Computed values

| Compound | Symmetry | Functional | Remark | Result |
|---|---|---|---|---|
| CrMg7N12Sn4 | Pmn2_1 | r²SCAN | - | unit cell volume 635.5 Å³; number of atoms in the cell 48 |
| BaCuSr | I4mm | r²SCAN+rVV10 | - | volume of the unit cell (6 atoms) 220.0 Å³ |
| C2N4Si | Pn-3m | HSE06 | - | unit-cell volume 292.5 Å³; number of formula units Z 2 |
| Al2NiS4 | C2/m | PBEsol | not the ground state; doubtful | unit cell volume 221.1 Å³; number of atoms in the cell 14 |
| AuGeSi | Amm2 | r²SCAN | - | volume of the unit cell 128.8 Å³; number of formula units Z 2 |
| FTeY | P6_3mc | PET-MAD-S 1.6 (machine-learned potential) | - | volume of the unit cell (Z = 2) 145.6 Å³; volume per atom 24.26 Å³ |
| In6MoO12 | R-3 | r²SCAN | - | cell volume V (hexagonal axes, Z = 3) 701.1 Å³ |
| CdIn2PbTe4 | R3m | r²SCAN+rVV10 | - | cell volume (hexagonal axes, Z = 3) 781.7 Å³ |